Computed values

Crystal, Symmetry, Method, Result
BiRhTe, Pbca, r²SCAN+rVV10, magnetic moment 0.00 μB per formula unit
KHg2, Fd-3m, r²SCAN, net moment 0.00 μB/formula unit
Ag8Sn3, P21/m, r²SCAN, total moment μ_tot 0.00 μB per formula unit
CsHSO3, R3m, r²SCAN, total moment μ_tot 0.00 μB per formula unit
RbNa2CeF6, R3, r²SCAN+U, total magnetic moment per formula unit 1.0 μB
LaScSi2H2, Amm2, r²SCAN, magnetic moment 0.00 μB/formula unit
CuMg2InS4, I-42m, HSE, net magnetic moment 0.00 μB/formula unit
lanthanum polyphosphate (LaP3O9), C222_1, r²SCAN, magnetic moment per formula unit 0.00 μB